## CuMnSi2Y in I-4m2, tetragonal
r2SCAN + SOC results
m_orb(Cu) for M ∥ c: 0.004 μB
μ_orb of Cu (spins ∥ a): 0.003 μB

## FeMo2 in I4/mcm, tetragonal
r2SCAN + SOC results
m_orb(Fe) for M ∥ c: 0.049 μB

## TiVZn2 in P4/mmm, tetragonal
r2SCAN + SOC results
Ti orbital moment for magnetization along [110]: -0.001 μB
V orbital moment for magnetization along [110]: -0.023 μB

## AgCu2O2(SO4)2 in C2/m
r2SCAN + SOC results
μ_orb of Cu (spins ∥ [0.83 0 1]): 0.005 μB
Cu orbital moment for magnetization along the b axis: 0.005 μB